* Ti3RuGa2Ge3 (space group P1): r2SCAN unit cell volume 1171 Å³, number of formula units Z 8, volume per atom 16.26 Å³
* Ga2PSb (space group R3m): PET-MAD-S 1.6 (machine-learned potential) volume of the unit cell (hexagonal axes) 293.3 Å³, number of formula units Z 3, volume per atom 24.44 Å³
* Co7Rh (space group Fm-3m): r2SCAN unit cell volume 364.8 Å³, number of atoms in the cell 32
* antiperovskite Ca3NSb: PBEsol unit cell volume (5 atoms) 110.7 Å³, volume per atom 22.13 Å³
* Pu2SOH2 (space group P-4m2): HSE06 unit cell volume (6 atoms) 100.6 Å³
* CdInF3 (space group Pnma): HSE06 volume of the conventional unit cell 351.8 Å³, number of atoms in the cell 20
* CsCu3Se2 (space group P-3m1): HSE06 unit cell volume 188.8 Å³, number of atoms in the cell 6
* KYSTe (space group R3m): HISS volume of the unit cell (hexagonal axes) 363.8 Å³, number of atoms in the cell 12
* Ta2RuNiSn2 (space group I-42d): MACE-MPA-0 (machine-learned potential) volume of the conventional unit cell 451.0 Å³, number of formula units Z 4, volume per atom 18.79 Å³
* LaBiO2S (space group I4mm): r2SCAN unit-cell volume (Z = 2) 187.5 Å³, volume per atom 18.75 Å³
* Ti2C (space group Pbcn): PBEsol cell volume V (Z = 4) 152.7 Å³
* BaCu2Te2 (space group Pnma): HSE06 cell volume V (20 atoms) 525.2 Å³
* GaB2P3 (space group Imm2): PET-MAD-S 1.6 (machine-learned potential) conventional cell volume (Z = 2) 168.9 Å³
* La3PSe2 (space group Immm): r2SCAN volume of the unit cell 339.2 Å³, number of atoms in the cell 12, volume per atom 28.27 Å³
* BaY2Hf4Se12 (space group C2/m): r2SCAN+rVV10 unit cell volume 1093 Å³, number of atoms in the cell 38, volume per atom 28.76 Å³
* Sc2TcAg2 (space group I4/mmm): r2SCAN volume of the conventional unit cell 180.2 Å³, number of formula units Z 2
* Li7SbS6 (space group R3): r2SCAN volume of the unit cell (hexagonal axes) 795.1 Å³, number of atoms in the cell 42, volume per atom 18.93 Å³
* Cu2GaAlSe4 (space group I-4): PET-OMat-S (machine-learned potential) cell volume 358.3 Å³, number of formula units Z 2, volume per atom 22.40 Å³
* Sc3HfAg4 (space group P4/mmm): PET-OMat-S (machine-learned potential) unit cell volume 161.5 Å³, number of atoms in the cell 8, volume per atom 20.19 Å³
* Mg8Ir2Cu (space group C2/m): r2SCAN conventional cell volume 390.9 Å³, number of formula units Z 2, volume per atom 17.77 Å³
* LiTcRu2Rh2 (space group P-6m2): r2SCAN unit cell volume 81.90 Å³, number of atoms in the cell 6
* LiICl2 (space group P63/mmc): HSE06 unit cell volume 221.5 Å³, number of atoms in the cell 8
* BiP6 (space group P-1): PBEsol unit cell volume 129.1 Å³, number of formula units Z 1, volume per atom 18.45 Å³
* SnSiO4 (space group I-4): CHGNet 0.3.0+D3(BJ) (machine-learned potential) cell volume 212.4 Å³, number of formula units Z 2, volume per atom 17.70 Å³